Tb11Pd4In9 [Cmmm]; DFT-r2SCAN; net moment without 4f moments: 0.35 μB per formula unit; magnetisation without 4f moments: 0.007 T; spin polarisation at Fermi level percent without 4f moments: 4
PrCo2In [Pmma]; DFT-r2SCAN; net moment without 4f moments: 3.7 μB per formula unit; magnetisation without 4f moments: 0.55 T; spin polarisation at Fermi level percent without 4f moments: -5